Simulation summary

- Y2Zr8O19 (P-4m2): DFT-r2SCAN mean electronic permittivity 4.94